NaLaO$_{2}$ (P3m1, #156) | DFT-r2SCAN | magnetic moment: 0.00 μB per formula unit
CdNi4O7 (C2/c) | DFT-r2SCAN | magnetic moment: 0.00 μB per formula unit
Cu$_{2}$ZnS$_{2}$ (P$\bar{3}$m1, #164) | HSEsol | magnetic moment: 0.00 μB per formula unit
V$_{4}$OF$_{11}$ (C2, #5) | r²SCAN+U | magnetic moment: 1.00 μB per formula unit
K$_{3}$LiVO$_{4}$ (C2/c, #15) | DFT-r2SCAN (remark: another spin order may be lower) | magnetic moment: 1.00 μB per formula unit
Zr$_{24}$Sn$_{7}$RuO$_{64}$ (P$\bar{4}$3m, #215) | DFT-r2SCAN | magnetic moment: 0.00 μB per formula unit
SrNi$_{2}$(AsO$_{4}$)$_{2}$ (R$\bar{3}$, #148) | r²SCAN+U | magnetic moment: 0.00 μB per formula unit
Ca2MnAlO5 (Ima2) | r²SCAN+U | magnetic moment: 4.00 μB per formula unit
CuFeOF$_{3}$ (C2, #5) | r²SCAN+U | magnetic moment: 0.00 μB per formula unit
Nb$_{2}$TiVO$_{8}$ (Imm2, #44) | DFT-PBEsol (remark: another spin order may be lower) | magnetic moment: 2.91 μB per formula unit
CaHf4N6 (Cmcm) | DFT-HSE06 | magnetic moment: 0.00 μB per formula unit
Ca2MnTaO6 (P21/c) | DFT-r2SCAN | magnetic moment: 0.00 μB per formula unit
CsTl$_{4}$F$_{5}$ (I$\bar{4}$, #82) | DFT-PBE | magnetic moment: 0.00 μB per formula unit
MgZnSe$_{2}$ (I$\bar{4}$2d, #122) | DFT-HSE06 | magnetic moment: 0.00 μB per formula unit
Cr5NiIr6 (Immm) | DFT-r2SCAN | magnetic moment: 0.00 μB per formula unit
Cd$_{6}$GeTe$_{8}$ (Imm2, #44) | r²SCAN+rVV10 | magnetic moment: 0.00 μB per formula unit
Fe$_{3}$CoSi$_{4}$ (R3, #146) | DFT-PBE | magnetic moment: 2.58 μB per formula unit
CdAsP (C2, #5) | r²SCAN+rVV10 | magnetic moment: 0.00 μB per formula unit
V2TaNbO8 (C2/m) | MS2 (remark: another spin order may be lower) | magnetic moment: 3.99 μB per formula unit
YZrI$_{6}$ (P2/m, #10) | r²SCAN+rVV10 | magnetic moment: 0.00 μB per formula unit
Cr$_{3}$NbZr$_{2}$N$_{6}$ (P3m1, #156) | DFT-HSE06 (remark: another spin order may be lower) | magnetic moment: 7.17 μB per formula unit
TiVPd$_{8}$ (P4/m, #83) | DFT-HSE06 (remark: another spin order may be lower) | magnetic moment: 3.08 μB per formula unit
LiFe3C (Pm-3m) | DFT-PBEsol | magnetic moment: 5.0 μB per formula unit
KLi$_{2}$Pt$_{6}$Al$_{12}$ (R$\bar{3}$m, #166) | DFT-r2SCAN | magnetic moment: 0.00 μB per formula unit
CaTa$_{2}$N$_{4}$ (Pnma, #62) | DFT-r2SCAN | magnetic moment: 0.00 μB per formula unit
gamma-CsSnBr$_{3}$ | DFT-r2SCAN | magnetic moment: 0.00 μB per formula unit
Co$_{2}$Cu$_{2}$Al (Imm2, #44) | optB88-vdW (remark: another spin order may be lower) | magnetic moment: 2.45 μB per formula unit
BaHfIr$_{5}$B$_{2}$ (P4/mmm, #123) | DFT-PBE | magnetic moment: 0.00 μB per formula unit
FeIr$_{2}$Ge (Fm$\bar{3}$m, #225) | DFT (LDA) (remark: another spin order may be lower) | magnetic moment: 3.67 μB per formula unit
LiMnO$_{2}$ (I4$_{1}$/a, #88) | r²SCANh | magnetic moment: 0.00 μB per formula unit
La$_{6}$Y$_{13}$Pt$_{45}$ (R3m, #160) | DFT-r2SCAN | magnetic moment: 0.00 μB per formula unit
LaPdNi4 (Cmmm) | DFT-HSE06 | magnetic moment: 2.54 μB per formula unit